Computed values

Calculations on Ca2NiRh [R3m, no. 160] with r²SCAN+rVV10 yield a net magnetic moment μ of 0.07 μ_B/atom.
With r²SCAN, we obtain for K(H2SO4)(HSO4) [P21/c, no. 14] an elastic constant C44 of 10.5 GPa, an elastic constant C55 of 9.3 GPa, an elastic constant C66 of 10.5 GPa, an elastic constant C15 of -1.2 GPa, an elastic constant C25 of 0.0 GPa and an elastic constant C35 of 1.7 GPa.
With r²SCAN+rVV10, we obtain for PtV2Te3 [C2/m] a volume of 25.0 Å3/atom.
With r²SCAN+rVV10, we obtain for MgHgTe2 [Pmn21, no. 31] a vibrational Helmholtz energy A_vib at 50 K of 20 meV atom⁻¹, a vibrational Helmholtz energy A_vib at 100 K of 11 meV atom⁻¹, a vibrational Helmholtz energy A_vib at 200 K of -21 meV atom⁻¹, a vibrational Helmholtz energy A_vib at 298 K of -64 meV atom⁻¹, a vibrational Helmholtz energy A_vib at 600 K of -239 meV atom⁻¹ and a vibrational Helmholtz energy A_vib at 1000 K of -532 meV atom⁻¹.
Calculations on PtTi4S8 [C2/m, no. 12] with r²SCAN yield an elastic constant C46 of -10.4 GPa.
With r²SCAN, we obtain for Ba2Zn15Al2 [R-3m] a magnitude of e²qQ/h at the Al site of 5.98 MHz and a frequency of the uppermost Al NQR line of 1.79 MHz.
Calculations on Mn3VSe4 [P-43m, no. 215] with r²SCAN+U+rVV10 and HSE06 (remark: signs depend on the cell's orientation) yield a piezoelectric charge coefficient d15 of -9.8 pC/N, a piezoelectric charge coefficient d22 of 1.3 pC/N, a piezoelectric charge coefficient d31 of 0.0 pC/N and a piezoelectric charge coefficient d33 of -0.8 pC/N.
With r²SCAN, we obtain for Cu4Au [C2/m, no. 12] a real permittivity ε′ at 633 nm of -10 and an imaginary permittivity ε″ at 633 nm of 8.9.
Calculations on LaSiP3 [P21/c, no. 14] with r²SCAN+SOC (remark: The undoped crystal's own electrons and holes change the coefficient by 10 μV/K or more up to 10¹⁸ per cm³ at 900 K, and the second set's often at heavier doping and lower temperature too. Those values hang on the gap, and on giving electrons and holes the same relaxation time. r2SCAN usually makes a gap too narrow. HSE06 gives these bands a gap of 1.27 eV) yield a 600 K conductivity-to-relaxation-time ratio (undoped) of 0.00083 ×10¹⁸ per Ω m s and a 900 K conductivity-to-relaxation-time ratio (undoped) of 0.036 ×10¹⁸ per Ω m s.
Calculations on L12 Cu3Au [Pm-3m] with vdW-DF-cx yield an orientation-averaged shear modulus G of 53.5 GPa, an aggregate Young's modulus of 145 GPa, an orientation-averaged Poisson's ratio of 0.352, a C11 of 204 GPa, a C12 of 142 GPa and a C13 of 142 GPa. When it is measured, the C11 is 190.7 GPa (single crystal) and the C12 is 138.3 GPa (fcc, single crystal, ordered). When Cu3Au (fcc, Fm-3m) is measured, the Young's modulus is 114.74 GPa (polycrystal).
With Boltzmann equation in r²SCAN, we obtain for CsMoBr4 [P21/c, no. 14] (temperature: 300) a mean phonon Γ/ω (r2SCAN, 300 K) of 5.9 % and a relative coherence contribution to the lattice thermal conductivity at room temperature (r2SCAN) of 46 %.
Calculations on mobile electrons in AgInSnS4 [Imma, no. 74] with r²SCAN+SOC (remark: The undoped crystal's own electrons and holes change the coefficient by 10 μV/K or more up to 10¹⁸ per cm³ at 900 K, and the second set's often at heavier doping and lower temperature too. Those values hang on the gap, and on giving electrons and holes the same relaxation time. r2SCAN usually makes a gap too narrow. HSE06 gives these bands a gap of 1.45 eV) yield a maximum PF/τ at room temperature of 3.1 ×10¹⁰ W/(m K² s), a maximum PF/τ at 600 K of 11 ×10¹⁰ W/(m K² s) and a maximum PF/τ at 900 K of 21 ×10¹⁰ W/(m K² s).
With r²SCAN+rVV10, we obtain for BaPt2BiSb [P21/m, no. 11] a colour parameter L* of 72, an a* value of 1, a CIELAB b* (+ yellow, − blue) of 6 and a CIE 1976 a,b chroma of 6.
With r²SCAN, we obtain for In5Ga4Bi2 [C2/m] a colour parameter L* of 89, an a* value of 0.00, a CIELAB b* (+ yellow, − blue) of -1 and a CIE 1976 a,b chroma of 1.
Calculations on β-GeS2 with r²SCAN+rVV10 yield a calculated density of 2.93 g cm⁻³, an energy relative to competing phases of 8 meV atom⁻¹ and a cohesive energy of 3.80 eV/atom. In the lab, it shows a density of 2.935 g/cm³ (α (high-temperature form)). In the lab, GeS2 (phase not stated) shows a cohesive energy of 3.63 eV per atom (heats of formation).
With r²SCAN, we obtain for Ba2Fe2OS2F2 [I4/mmm, no. 139] an average on-site force constant of Ba of 107 N/m, an average on-site force constant of Fe of 89 N/m, an average on-site force constant of O of 119 N/m, an average on-site force constant of S of 86 N/m and an average on-site force constant of F of 69 N/m.